a (0001)-oriented rhombohedral Cl3CuSn surface (R-3c, No. 167) was studied in r2SCAN+rVV10 (remark: may be polar), where its specific surface energy equals 0.29 J m⁻². Within r2SCAN+rVV10, Ba8Bi4H2O (I4/mmm) is found to have a mean net atomic charge of Ba from Bader analysis of 1.29 e, a mean net atomic charge of Bi from Bader analysis of -1.84 e, a mean net atomic charge of O from Bader analysis of -1.48 e and a mean net atomic charge of H from Bader analysis of -0.74 e.